First-principles data

Crystal; Symmetry; Theory; Remark; Net moment per formula unit [μB]
Cu2PrB2; Fmmm; PBEsol+U; another spin order may be lower; 2.01
Mn4GaC2As; P-6m2; GGA-PBEsol; other calculations of this phase find no net moment; 6.42
C8H32B6CrO2; P2_1/c; HSE; "not the ground state; doubtful: the run may have ended in a false, metastable or unconverged electronic or spin state"; 2.00
CsAlCl4; Pnma; r²SCAN+rVV10; -; 0.00
PbCu8Si3S12; P1; B3LYP; -; 0.00
Mg4Al; C2/m; r²SCAN+rVV10; -; 0.00
PbSb2O6-type SrSb2O6; -; HSE; -; 0.00
Rh4RuHf3; Pbam; r²SCAN; -; 0.00
NiAlON; P4/nmm; r²SCAN; -; 0.00
Bi2Pt2Mg; I4/mmm; r²SCAN; -; 0.00
Mo2BiO7; P4/nbm; r²SCAN+rVV10; -; 0.00
AuCsF2; P4/mmm; r²SCAN; -; 0.00
Al3LiP2S2; P-4m2; r²SCAN; -; 0.00
Al2Re2PrC; P4/mmm; r²SCAN; 4f moments left out; 0.00
Hg4CsCl5; I4/mmm; GGA-PBE; -; 0.00
Cu3Ni5; R-3m; r²SCAN; doubtful; 2.59
UGeO4; I4_1/a; MVS; other calculations of this phase find no net moment; 2.00
Co7Fe; Immm; r²SCAN; -; 16.25
chalcopyrite ZnGeAs2; -; r²SCAN; -; 0.00
Gd2PuO6; P-3m1; r²SCAN; -; 16.00
BeHg3S4; P1; r²SCAN+rVV10; -; 0.00
FeZnSe2; R3m; HSEsol; the magnetic order is undecided; 0.00
CrMnSe4; P2/m; r²SCAN+rVV10; -; 5.32
Ta3I6Br; I4/m; r²SCAN+rVV10; -; 0.00
Mn6CdO8; Fm-3m; PBE+U; -; 26.01
LiSn4S8; R-3m; r²SCAN+rVV10; -; 0.00
Ta6Nb5Rh; Immm; r²SCAN; -; 0.00
SbBr3; P6_3/mmc; HSE06+D3; -; 0.00
GaSr3Ge3; Imm2; r²SCAN+rVV10; -; 0.00
Al4Si3O12; Pnma; HSE; -; 0.00
Co2Fe2Mo; P-1; r²SCAN+rVV10; another spin order may be lower; 8.60
Ti5La4Si4O22; C2/m; r²SCAN; the magnetic order is undecided; 0.00